Simulation summary

compound; symmetry; method; result
Sr2Hf3O8; C2/m; r2SCAN; "rms vibrational amplitude of Sr in the a direction at 298 K 0.075 Å; square root of the b-axis mean-square displacement of Sr at 298 K 0.080 Å; root mean square atomic displacement (Sr, ∥ c, 298 K) 0.085 Å; rms vibrational amplitude of Hf in the a direction at 298 K 0.075 Å; square root of the b-axis mean-square displacement of Hf at 298 K 0.065 Å; root mean square atomic displacement (Hf, ∥ c, 298 K) 0.063 Å"
Nb21S8; I4/m; r2SCAN; "root mean square atomic displacement (Nb, ∥ c, 298 K) 0.066 Å; square root of the mean-square displacement (MSD) of Nb along an axis normal to c at 298 K 0.064 Å; root mean square atomic displacement (S, ∥ c, 298 K) 0.066 Å; square root of the mean-square displacement (MSD) of S along an axis normal to c at 298 K 0.067 Å"